Calculated properties

C₁₄H₁₄O₃S in P1̄, No. 2
functional: r²SCAN+rVV10
effective electron mass at 13° to the [101̄] direction: 17 mₑ
effective mass of electrons at an angle of 17° to the crystallographic a axis: 38 mₑ

TaBSe in R3̄m, No. 166, neutral missing Ta atom (V_Ta), 24-atom simulation cell, with respect to the elemental phases
functional: r²SCAN+rVV10+SOC
ΔEf: 4.98 eV

Au₂Nb₃ (101) surface in I4/mmm, No. 139, outermost layer a half-occupied layer of Nb, subsurface Au, Nb and Nb
functional: r2SCAN
E_vac − EF: 4.03 eV

SnY₂F₈ in C2/m, No. 12
functional: r2SCAN
effective mass of holes in the b direction: 1.2 mₑ
mh* along c: 3.4 mₑ